compound & space group & functional & remark & result \\
\hline
Nb2Ru3Pt3 & Pmmm & r²SCAN & - & net magnetic moment 0.00 μB/formula unit \\
manganese monoxide & P4$_{2}$/mmc & GGA-PBEsol & another spin order may be lower & total magnetic moment 3.19 μB per formula unit \\
IrYbB$_{4}$ & Cmmm & r²SCAN & - & magnetic moment 0.00 μB per formula unit \\
Na2Li2PaS4 & C2/m & r²SCAN & - & net magnetic moment 0.00 μB per formula unit \\
ZnMn2S4 & Fd-3m & r²SCAN & - & net moment 8.00 μB per formula unit \\
Gd2Cu2AlGa5 & Amm2 & HSE & another spin order may be lower & magnetic moment 14.26 μB/formula unit \\
murashkoite (iron(III) phosphide) & - & LDA & - & magnetic moment 0.00 μB/formula unit \\
SiS$_{2}$O$_{8}$ & Pnnm & HSE & - & total spin moment 0.00 μB/formula unit \\
BiYO$_{3}$ & R-3 & r²SCAN & - & total spin moment 0.00 μB/formula unit \\
NiSr$_{4}$Ge$_{3}$Te$_{4}$O$_{24}$ & P312 & r²SCAN & - & net magnetic moment per formula unit 0.00 μB \\
Mo$_{2}$CrLiO$_{8}$ & P2 & r2SCAN+U & - & total spin moment 0.00 μB/formula unit \\
A-site-ordered perovskite Al$_{4}$Mn$_{3}$YO$_{12}$ & - & r2SCAN+U & - & total spin moment per formula unit 0.00 μB \\
CuSiPS & R3m & r2SCAN+rVV10 & - & magnetic moment per formula unit 0.00 μB \\
KClF$_{2}$ & I4/mcm & r2SCAN+rVV10 & - & total spin moment 0.00 μB per formula unit \\
CsCl-type iron monoaluminide & - & revPBE & other calculations of this phase find no net moment & total spin moment 0.69 μB per formula unit \\
Heusler InPd$_{2}$Mn & - & LDA (VWN) & - & net moment per formula unit 4.14 μB \\
Co$_{2}$LaGeP & I4mm & r²SCAN & - & net magnetic moment per formula unit 1.74 μB \\
Mn16O3TeF24 & I222 & r2SCAN+U & - & magnetic moment per formula unit 0.00 μB \\
NiIrMnMo & Pmmm & r²SCAN & doubtful; another spin order may be lower & total magnetic moment 1.77 μB/formula unit \\
Ge3VS8F48 & P-1 & r2SCAN+rVV10 & the magnetic order is undecided & magnetic moment 1.00 μB per formula unit \\
VNi$_{2}$AgS$_{4}$ & P-42m & OFR2 & other calculations of this phase find no net moment & magnetic moment 1.94 μB per formula unit \\
ZnCd$_{3}$Sc$_{4}$ & P4/mmm & r²SCAN & - & magnetic moment 0.00 μB/formula unit \\
W9Re & P4/mmm & r²SCAN & - & total spin moment 0.00 μB/formula unit \\
Fe$_{4}$Eu$_{3}$LaC$_{4}$ & I4mm & GGA-PBEsol & another spin order may be lower & net magnetic moment per formula unit 21.51 μB \\